wolframite InNbO4(110)/SiC(110) [F-43m] heterojunction; r2SCAN+rVV10 with HSE06 band edges; valence band discontinuity ΔE_v (positive if higher in InNbO4) -2.28 eV; conduction band discontinuity ΔE_c (positive if higher in InNbO4) 0.362 eV
rhombohedral intermetallic Sc3Pd2Al7 (R-3m); r²SCAN; average volume per atom 17.3 Å³ per atom
a-Nb–Zr–Te–O (17.6 at.% Nb, 5.5 at.% Zr, 7.3 at.% Te and 69.6 at.% O); r2SCAN+rVV10 (remark: a learned potential made the glass); mass density 4.86 g cm⁻³
trigonal barium magnesium zinc germanide (BaMgZn2Ge2) (P-3m1); r²SCAN; ρλ product along the least favorable axis 82.2 ×10⁻¹⁶ Ω m²
LaPd9Au3 (C2/m); r²SCAN; density of states at the Fermi level with spin-orbit coupling 0.86 per eV per atom
trigonal mercury scandium neptunium oxide (HgScNpO6) (P312); r2SCAN + SOC; SOC-induced valence-band spin splitting 480 meV; conduction-band spin splitting 48 meV
baddeleyite (zirconium dioxide); r²SCAN; vibrational frequency with the highest IR intensity 310 cm^-1; intensity of the strongest infrared line 812 km/mol; sum of IR intensities 3784 km/mol; max. polar LO freq. 806 cm^-1 [experiment: ZrO2 (fluorite, Fm-3m): zone-centre LO phonon 680 cm⁻¹]
ScRu6Ge6 (P6/mmm); r²SCAN; zz component of the Sc electric-field-gradient tensor in its principal axis system -2.26 ×10²¹ V/m²; asymmetry parameter η of the Sc EFG tensor 0.00; magnitude of the Sc quadrupole coupling constant 12.0 MHz; highest Sc NQR frequency 2.57 MHz; zz component of the Ru electric-field-gradient tensor in its principal axis system 4.60 ×10²¹ V/m²; asymmetry parameter η of the Ru EFG tensor 0.90
orthorhombic yttrium boride (YB) (Cmcm); r2SCAN+rVV10; ε′(633 nm) -2.1; Im(ε) at 633 nm 11
orthorhombic La3BSe6 (Cmc21); r2SCAN+rVV10 shifted to the HSE06 gap; n_a(589 nm) 2.82; index of refraction along b at a wavelength of 589 nm 2.74; index of refraction along c at a wavelength of 589 nm 2.85
monoclinic vanadium tetrafluoride (P21/c); r2SCAN+U+rVV10; elastic tensor component C44 66.9 GPa; elastic tensor component C55 24.2 GPa; elastic tensor component C66 25.5 GPa; elastic tensor component C15 -6.9 GPa; elastic tensor component C25 -5.3 GPa; elastic tensor component C35 -16.5 GPa
cubic zirconium tin oxide (Zr3SnO8) (P-43m), (111) slab, terminated by O over 3 O and, on the other side, terminated by 3 O over O; r²SCAN; average surface energy of the two slab faces 1.27 J/m^2; occupied surface-state energy relative to the VBM 0.77 eV; energy of the lowest unoccupied surface state below the CBM 1.65 eV; isotropic part of the mean tensile surface stress 5.6 N/m
monoclinic HfSrGe2O7 (C2); r²SCAN; elastic tensor component C46 20.1 GPa
PdGe11O24 (C2/c); r2SCANh; magnetization M 0.00 Bohr magnetons per atom
rhombohedral AgBiSe2 (R-3m); r²SCAN; E_form -0.32 eV/atom [experiment: AgBiSe2 (P-3m1): formation enthalpy -94.1 kJ/mol, or -0.244 eV/atom (298 K, EMF)]
tetragonal intermetallic Mg5Zn4Sn (P4/mmm); r²SCAN; orbital-resolved DOS at E_F for Zn 3d (eV⁻¹ per Zn atom) 0.006; orbital-resolved DOS at E_F for Sn 5s (eV⁻¹ per Sn atom) 0.098; orbital-resolved DOS at E_F for Sn 5p (eV⁻¹ per Sn atom) 0.46
tetragonal lanthanum iridium silver arsenide (La2Ir3AgAs4) (P-4m2); r²SCAN; bulk elastic modulus 140 GPa
MgCdHgS3 (Imm2); r²SCAN; average volume per atom 24.6 Å³ per atom
monoclinic CuBaB2O5 (C2); RPBE; E_form -2.09 eV/atom
tetragonal intermetallic Au2AgAl (P4/mmm); r²SCAN; L* value 92; color coordinate a* -2; CIE b* 4; C* value in CIELAB color space 5
tetragonal intermetallic VCrRu (P4/nmm); r²SCAN; NN V–Ru separation 2.48 Å; Cr–Cr nearest-neighbor distance 2.51 Å
Mg5Pd2Sn4 (Pbam); r²SCAN; orbital-resolved DOS at E_F for Pd 4d (eV⁻¹ per Pd atom) 0.11; orbital-resolved DOS at E_F for Sn 5s (eV⁻¹ per Sn atom) 0.061; orbital-resolved DOS at E_F for Sn 5p (eV⁻¹ per Sn atom) 0.44
MgRhZn (Amm2), +1% biaxial strain in the (100) plane; r²SCAN; lowest optical phonon frequency at Γ (imaginary shown as negative) 80.81 cm^-1
orthorhombic lithium copper arsenide (Li2CuAs) (Cmcm); HSE (remark: doubtful: it includes the strain energy of another functional's geometry); E_form -0.59 eV/atom